Calculated properties

| compound | symmetry | case | method | remark | result |
|---|---|---|---|---|---|
| ordered PbSe<sub>0.8</sub>Te<sub>0.2</sub> | P3m1 | - | DFT-HSE06 | - | calculated smallest direct gap 1.184 eV |
| a-O<sub>57.14</sub>Al<sub>28.57</sub>Mg<sub>14.29</sub> | - | Si dopant on an Al site | DFT-HSE06 | this method failed its lab check; a learned potential made the glass; the carrier often lies away from the defect | standard deviation over sites of the transition level above valence band (+1/0) 0.18 eV; standard deviation over sites of the transition level above valence band (0/-1) 0.36 eV |
| K4LiPa3Te8 | R-3m | - | r2SCAN+rVV10 | - | states at Fermi level with spin-orbit coupling 0.57 per eV per atom |
| Sc<sub>4</sub>C<sub>2</sub>BiS | P-6m2 | - | DFT-r2SCAN | - | electrons per atom (filled shells, Sc 3d) 1.7; band centre from the Fermi level (filled shells, Sc 3d) -2.91 eV; electrons per atom (filled shells, C 2p) 3.5; band centre from the Fermi level (filled shells, C 2p) -2.25 eV; electrons per atom (filled shells, Bi 6s) 1.8; band centre from the Fermi level (filled shells, Bi 6s) -11.42 eV |
| In5GaAs2P4 | C2 | - | PET-OMAD-S (machine-learned potential) | without LO-TO splitting | highest zone-center phonon frequency 336 cm⁻¹ |
| Al<sub>4</sub>Mn | I4/m | - | WC | - | density of states within about 0.2 eV of the Fermi level 0.515 states/eV per atom; spin polarisation near the Fermi level -27.98 %; largest spin moment on one atom 1.442 μB |
| Ba3Lu2O6 | I4/mmm | (103) surface, ending in Ba over 2 O, from the bulk band edges | DFT-HSE06 | - | surface electron affinity 0.04 eV |
| a-HfO<sub>2</sub>–Ta<sub>2</sub>O<sub>5</sub>–ZrO<sub>2</sub> (86.5 mol% HfO<sub>2</sub>, 8.1 mol% Ta<sub>2</sub>O<sub>5</sub>, 5.4 mol% ZrO<sub>2</sub>) | - | - | r2SCAN+rVV10 | a learned potential made the glass | electronic dielectric constant 4.47; static dielectric constant 20.8 |
| IrSrO<sub>4</sub> | Pbcn | - | DFT-r2SCAN | - | formation energy -1.65 eV per atom |
| LaYO4 | P1 | - | DFT-r2SCAN | - | mean electron effective mass 0.69 electron masses |
| Sn<sub>2</sub>Mn<sub>3</sub>Se<sub>2</sub> | R-3m | - | WC | - | calculated band gap 0.00 eV |
| Al<sub>7</sub>AgSr<sub>2</sub> | P4mm | - | DFT-r2SCAN | - | shear modulus 41.2 GPa; Young's modulus 101 GPa; Poisson ratio 0.23; density 3.58 g/cm³; hydrostatic bulk modulus 61.9 GPa; universal anisotropy index 0.12 |
| ZnCaSrSb<sub>2</sub> | Cmc2<sub>1</sub> | - | HSE06 + spin-orbit coupling | - | undoped conductivity over relaxation time (a, 300 K) 0.00049 ×10¹⁸ per Ω m s; undoped conductivity over relaxation time (a, 600 K) 0.080 ×10¹⁸ per Ω m s; undoped conductivity over relaxation time (a, 900 K) 0.59 ×10¹⁸ per Ω m s; undoped conductivity over relaxation time (b, 300 K) 0.00016 ×10¹⁸ per Ω m s; undoped conductivity over relaxation time (b, 600 K) 0.025 ×10¹⁸ per Ω m s; undoped conductivity over relaxation time (b, 900 K) 0.18 ×10¹⁸ per Ω m s |
| AlCo<sub>6</sub>Sc<sub>12</sub> | Im-3 | - | DFT-r2SCAN | - | quadrupole coupling size (Co) 52.5 MHz; highest NQR line (Co) 10.5 MHz; field gradient Vzz (Al) 0.00 ×10²¹ V/m² |
| HoMg (100) on top of AgYTe<sub>2</sub> (100) | - | - | r2SCAN+rVV10 with HSE06 band edges | this method failed a lab check: a barrier's change between two metals on one substrate; 4f levels left out | electron barrier 0.281 eV; hole barrier 1.16 eV |
| CaAg2NiF6 | Pmmn | - | r2SCAN+U shifted to the HSE06 gap | - | refractive index at long wavelengths 1.59; electronic permittivity 2.53; refractive index at 589 nm 1.61; birefringence at long wavelengths 0.007; birefringence at 589 nm 0.009; Abbe number 46 |
| RhLaCa | P3m1 | - | r2SCAN+rVV10 | - | plasma frequency 1.76 eV; rms Fermi velocity 3.59 ×10⁵ m/s; resistivity times mean free path 61.2 ×10⁻¹⁶ Ω m²; lowest plasma frequency 1.72 eV; highest plasma frequency 1.83 eV; resistivity times mean free path along best axis 53.6 ×10⁻¹⁶ Ω m² |
| AlGa<sub>2</sub>Zn<sub>4</sub> | R-3m | - | DFT-r2SCAN | - | interband ε2 (3 eV) 6.7; interband ε2 (5 eV) 1.4 |
| NiLa<sub>2</sub>S | Cmcm | - | r2SCAN+rVV10 | - | density 6.27 g/cm³; energy above competing phases 52 meV/atom; cohesive energy 5.42 eV/atom; states at Fermi level 0.70 per eV per atom |
| IrPd<sub>3</sub>Na<sub>4</sub>O<sub>8</sub> | C2/m | - | DFT-r2SCAN | - | states at the Fermi level per eV per atom of its element (Pd 4d) 0.051; states at the Fermi level per eV per atom of its element (Ir 5d) 0.52; states at the Fermi level per eV per atom of its element (O 2p) 0.049 |
| CrPuO<sub>6</sub>H<sub>2</sub> | P-1 | - | DFT-HSE06 | - | calculated band gap 1.34 eV |
| Ti2Se3S | Pm | - | r2SCAN+rVV10 | - | absorption of a small sphere in water (400 to 700 nm) 16 μm²/μm³; absorption of a small sphere in water (700 to 1350 nm) 3.8 μm²/μm³ |
| AlNi<sub>6</sub>Hf | P4/mmm | - | DFT-r2SCAN | - | formation energy -0.46 eV per atom |
| BaNiO5Sm2 | Immm | - | DFT-r2SCAN | - | mean field temperature without 4f moments 260 K; Curie Weiss temperature without 4f moments -245 K; magnon bandwidth 73 meV; fastest magnon speed 42 km/s |
| hafnium silicate | I4<sub>1</sub>/amd | complex formed by a Ti dopant on a Hf site and a La dopant on a Hf site | DFT-HSE06 | - | transition level above valence band (+2/+1) 0.11 eV; transition level below conduction band (+2/+1) 7.14 eV; transition level above valence band (+1/0) 0.29 eV; transition level below conduction band (+1/0) 6.95 eV; transition level above valence band (0/-1) 0.93 eV; transition level below conduction band (0/-1) 6.31 eV |
| SnRbSb | R3m | - | r2SCAN+rVV10 | - | volume 38.4 Å³ per atom |
| ZnBa<sub>2</sub>F<sub>8</sub> | C2/m | - | r2SCAN shifted to the HSE06 gap | - | calculated onset above band gap 0.00 eV; onset of direct absorption at 10 per μm 2.10 eV; efficiency of an ideal solar cell 0.5 μm thick by direct absorption 22.6 % |
| PtO<sub>7</sub>N<sub>2</sub> | P2<sub>1</sub>/c | - | r2SCAN+rVV10 | - | binding energy of chains 279 meV/Å |
| IrInSr<sub>2</sub>O<sub>6</sub>(011) surface | P2<sub>1</sub>/c | terminated by 2 In over O, from the bulk band edges | DFT-HSE06 | - | surface ionization energy 5.40 eV |
| Pd8Ga2Ge | Immm | (001) surface, 11.4 Å film | DFT-r2SCAN | - | work function 4.79 eV |
| Be<sub>3</sub>Hg<sub>4</sub>Se<sub>2</sub>Te<sub>5</sub> | R3m | - | DFT-PBEsol | - | volume 27.4 Å³ per atom |
| CdTeO4 | P2/c | - | DFT-r2SCAN | - | r2SCAN gap without the coupling 1.29 eV |